Computed values

an estimate of the branch point (r2SCAN) run on InO (space group I4/mmm) finished: E_CNL − E_V = 0.95 eV